{"compound": "sillimanite (Al2SiO5)", "space_group": "Pnma", "method": "r²SCAN", "net moment per formula unit [μB]": 0.00}
{"compound": "Nb2FeGa3", "space_group": "#194", "method": "LDA", "magnetic moment per formula unit [μB]": 0.38}
{"compound": "Hf2BTe MAX phase", "method": "r²SCAN", "magnetic moment [μB/formula unit]": 0.00}
{"compound": "YFe3Co2", "space_group": "#44", "method": "r²SCAN", "net moment [μB/formula unit]": 11.02}
{"compound": "V3Rh3Co2", "space_group": "#71", "method": "N12", "total magnetic moment [μB/formula unit]": 0.83}
{"compound": "Na3MgSbSe", "space_group": "#129", "method": "r2SCAN+rVV10", "magnetic moment per formula unit [μB]": 0.00}
{"compound": "vulcanite CuTe", "method": "r2SCAN+D4", "magnetic moment [μB/formula unit]": 0.00}
{"compound": "W6PoSe6S5", "space_group": "#157", "method": "r2SCAN+D4", "net magnetic moment [μB per formula unit]": 0.00}
{"compound": "Cu3AmS3", "space_group": "#162", "method": "r²SCAN", "magnetic moment [μB per formula unit]": 6.00}
{"compound": "TlIrCrO6", "space_group": "P312", "method": "SOGGA", "remark": "doubtful", "net magnetic moment [μB per formula unit]": 0.19}
{"compound": "Tm2O2Se", "space_group": "#194", "method": "r²SCAN", "remark": "4f moments left out", "total magnetic moment [μB/formula unit]": 0.00}
{"compound": "MgMn2NbO6", "space_group": "P1", "method": "vdW-DF-cx", "remark": "another spin order may be lower", "total spin moment per formula unit [μB]": 1.0}
{"compound": "Fe5Pt5Pd2", "space_group": "#12", "method": "GGA-PBEsol", "net magnetic moment [μB per formula unit]": 16.85}
{"compound": "cubic Laves phase HfV2", "method": "PBE+D3", "net moment [μB/formula unit]": 0.00}
{"compound": "KGdPo2", "space_group": "#194", "method": "r²SCAN", "remark": "another spin order may be lower", "total spin moment [μB/formula unit]": 7.0}
{"compound": "Zr2MoSi4As2", "space_group": "#139", "method": "r²SCAN", "total magnetic moment [μB/formula unit]": 0.00}
{"compound": "Sc8PdAu2", "space_group": "#12", "method": "r²SCAN", "total spin moment per formula unit [μB]": 0.00}
{"compound": "Sr4Nb3O10", "space_group": "#61", "method": "r²SCAN", "magnetic moment per formula unit [μB]": 0.00}
{"compound": "NiAl2F9", "space_group": "#63", "method": "PBE+U", "net moment per formula unit [μB]": 0.00}
{"compound": "Sr5GeAs2", "space_group": "P21/c", "method": "r²SCAN", "total spin moment [μB/formula unit]": 0.00}
{"compound": "Co3Ag7", "space_group": "C2/m", "method": "GGA-PBEsol", "remark": "another spin order may be lower", "magnetic moment per formula unit [μB]": 5.07}
{"compound": "NbIr3", "space_group": "Pm-3m", "method": "r²SCAN", "magnetic moment [μB/formula unit]": 0.00}
{"compound": "La2NiScO6", "space_group": "P4/mmm", "method": "GGA-PBEsol", "remark": "doubtful", "magnetic moment per formula unit [μB]": 0.24}
{"compound": "K2InBrCl2", "space_group": "#71", "method": "optB86b-vdW", "magnetic moment per formula unit [μB]": 0.00}
{"compound": "CuFeSe4", "space_group": "P2/m", "method": "r²SCAN", "total magnetization per formula unit [Bohr magnetons]": 2.93}
{"compound": "FeCoNiAl", "space_group": "#99", "method": "GGA-PBE", "remark": "another spin order may be lower", "magnetic moment [μB per formula unit]": 4.43}
{"compound": "Ni9In6Ga2Sn", "space_group": "P6/mmm", "method": "r²SCAN", "total magnetic moment [μB per formula unit]": 0.00}
{"compound": "tetragonal KBiTi2O6", "space_group": "#99", "method": "r²SCAN", "total spin moment [μB/formula unit]": 0.00}
{"compound": "URhIn", "space_group": "P-62m", "method": "HISS", "remark": "other calculations of this phase find no net moment", "total magnetic moment [μB per formula unit]": 2.38}
{"compound": "Pt2Bi3Br2", "space_group": "#166", "method": "r2SCAN+D4", "magnetic moment per formula unit [μB]": 0.00}
{"compound": "Tl2ReO5", "space_group": "#150", "method": "r²SCAN", "magnetic moment [μB per formula unit]": 0.00}
{"compound": "Ru2CoNiPt4", "space_group": "#166", "method": "r²SCAN", "remark": "another spin order may be lower", "total spin moment [μB per formula unit]": 5.12}